Simulation summary

[r2SCAN] La2LiNi4Si3 (#115): energy above hull = 18 meV/atom, cohesive energy = 4.85 eV/atom, states at Fermi level = 0.71 per eV per atom, unenhanced Sommerfeld coefficient = 16.8 mJ/(mol K²), density = 6.21 g/cm³
[r2SCAN] TiIrAu (Cmcm): energy above hull = 77 meV/atom, cohesive energy = 5.67 eV/atom, states at Fermi level = 0.37 per eV per atom, unenhanced Sommerfeld coefficient = 2.64 mJ/(mol K²), density = 15.31 g/cm³, formation energy with spin-orbit coupling = -0.603 eV/atom
[r2SCAN] Cu10ScZr (#47): energy above hull = 55 meV/atom, cohesive energy = 4.15 eV/atom, states at Fermi level = 0.73 per eV per atom, unenhanced Sommerfeld coefficient = 20.6 mJ/(mol K²), density = 7.83 g/cm³
[r2SCAN] Y8CN3S3 (R-3m): energy above hull = 26 meV/atom, cohesive energy = 6.05 eV/atom, states at Fermi level = 0.33 per eV per atom, unenhanced Sommerfeld coefficient = 11.6 mJ/(mol K²), density = 5.07 g/cm³
[r2SCAN] Ca2Ag4In3 (P-3m1): energy above hull = 72 meV/atom, cohesive energy = 2.82 eV/atom, states at Fermi level = 0.36 per eV per atom, unenhanced Sommerfeld coefficient = 7.74 mJ/(mol K²), density = 7.16 g/cm³
[r2SCAN] Au15Sn2Sr2 (#166): energy above hull = 25 meV/atom, cohesive energy = 3.54 eV/atom, states at Fermi level = 0.29 per eV per atom, unenhanced Sommerfeld coefficient = 13.1 mJ/(mol K²), density = 14.29 g/cm³, formation energy with spin-orbit coupling = -0.309 eV/atom
[r2SCAN] AuTi2 (#139): energy above hull = 50 meV/atom, cohesive energy = 4.63 eV/atom, states at Fermi level = 0.36 per eV per atom, unenhanced Sommerfeld coefficient = 2.55 mJ/(mol K²), density = 9.54 g/cm³, formation energy with spin-orbit coupling = -0.391 eV/atom
[r2SCAN+rVV10] Bi2PY3 (#164): energy above hull = 47 meV/atom, cohesive energy = 4.95 eV/atom, states at Fermi level = 0.16 per eV per atom, unenhanced Sommerfeld coefficient = 2.34 mJ/(mol K²), density = 7.07 g/cm³, formation energy with spin-orbit coupling = -1.336 eV/atom
[r2SCAN+rVV10] WTe2 (Pmn21): energy above hull = 0.0 meV/atom, cohesive energy = 4.58 eV/atom, states at Fermi level = 0.13 per eV per atom, unenhanced Sommerfeld coefficient = 0.93 mJ/(mol K²), density = 9.23 g/cm³, formation energy with spin-orbit coupling = -0.097 eV/atom [measured: density 9.43 g/cm³ (orthorhombic, 298 K), formation enthalpy -38 kJ/mol (single crystal, 298.15 K, fluorine combustion calorimetry)]
[r2SCAN] AgBa2Mg2 (#15): energy above hull = 63 meV/atom, cohesive energy = 2.17 eV/atom, states at Fermi level = 0.87 per eV per atom, unenhanced Sommerfeld coefficient = 10.30 mJ/(mol K²), density = 4.05 g/cm³
[r2SCAN] CrPd14Bi (P4/mmm): energy above hull = 25 meV/atom, cohesive energy = 4.04 eV/atom, states at Fermi level = 1.27 per eV per atom, unenhanced Sommerfeld coefficient = 47.8 mJ/(mol K²), density = 11.78 g/cm³, formation energy with spin-orbit coupling = -0.079 eV/atom
[r2SCAN] Mg3Ru2Y4 (#10): energy above hull = 58 meV/atom, cohesive energy = 4.01 eV/atom, states at Fermi level = 0.68 per eV per atom, unenhanced Sommerfeld coefficient = 14.40 mJ/(mol K²), density = 4.64 g/cm³
[r2SCAN] In3MgPt4 (#139): energy above hull = 90 meV/atom, cohesive energy = 4.56 eV/atom, states at Fermi level = 0.28 per eV per atom, unenhanced Sommerfeld coefficient = 5.28 mJ/(mol K²), density = 13.85 g/cm³, formation energy with spin-orbit coupling = -0.563 eV/atom
[r2SCAN+rVV10] Ac3Se2Tl (#71): energy above hull = 17 meV/atom, cohesive energy = 4.83 eV/atom, states at Fermi level = 0.27 per eV per atom, unenhanced Sommerfeld coefficient = 3.84 mJ/(mol K²), density = 8.48 g/cm³, formation energy with spin-orbit coupling = -1.646 eV/atom
[r2SCAN] B7CrNb3 (#63): energy above hull = 1 meV/atom, cohesive energy = 6.71 eV/atom, states at Fermi level = 0.27 per eV per atom, unenhanced Sommerfeld coefficient = 7.0 mJ/(mol K²), density = 6.66 g/cm³
[r2SCAN] Ca2Pd3Ga4 (Cmce): energy above hull = 52 meV/atom, cohesive energy = 3.79 eV/atom, states at Fermi level = 0.44 per eV per atom, unenhanced Sommerfeld coefficient = 9.36 mJ/(mol K²), density = 6.82 g/cm³
[r2SCAN] Ir6Ni2Ru3 (#2): energy above hull = 58 meV/atom, cohesive energy = 6.43 eV/atom, states at Fermi level = 1.03 per eV per atom, unenhanced Sommerfeld coefficient = 26.7 mJ/(mol K²), density = 17.68 g/cm³, formation energy with spin-orbit coupling = 0.009 eV/atom
[r2SCAN] In4IrLa2Ru (#38): energy above hull = 0.0 meV/atom, cohesive energy = 4.47 eV/atom, states at Fermi level = 0.38 per eV per atom, unenhanced Sommerfeld coefficient = 7.12 mJ/(mol K²), density = 9.18 g/cm³, formation energy with spin-orbit coupling = -0.608 eV/atom
[r2SCAN] TiPdZn (Ama2): energy above hull = 21 meV/atom, cohesive energy = 3.92 eV/atom, states at Fermi level = 0.42 per eV per atom, unenhanced Sommerfeld coefficient = 2.97 mJ/(mol K²), density = 8.18 g/cm³
[r2SCAN] AlScY2 (#99): energy above hull = 66 meV/atom, cohesive energy = 4.17 eV/atom, states at Fermi level = 0.72 per eV per atom, unenhanced Sommerfeld coefficient = 6.80 mJ/(mol K²), density = 3.93 g/cm³
[r2SCAN] CuNNi2Pd (#123): energy above hull = 51 meV/atom, cohesive energy = 4.42 eV/atom, states at Fermi level = 0.82 per eV per atom, unenhanced Sommerfeld coefficient = 9.65 mJ/(mol K²), density = 9.20 g/cm³
[r2SCAN] Sr3Au4Zn2 (C2/m): energy above hull = 0.0 meV/atom, cohesive energy = 3.14 eV/atom, states at Fermi level = 0.46 per eV per atom, unenhanced Sommerfeld coefficient = 9.72 mJ/(mol K²), density = 8.89 g/cm³, formation energy with spin-orbit coupling = -0.694 eV/atom
[r2SCAN+U] F5O7V6 (#6): energy above hull = 26 meV/atom, states at Fermi level = 0.27 per eV per atom, unenhanced Sommerfeld coefficient = 11.5 mJ/(mol K²), density = 4.40 g/cm³
[r2SCAN+U] Ag3Mn4O12Zr (#204): energy above hull = 118 meV/atom, states at Fermi level = 0.18 per eV per atom, unenhanced Sommerfeld coefficient = 8.6 mJ/(mol K²), density = 6.65 g/cm³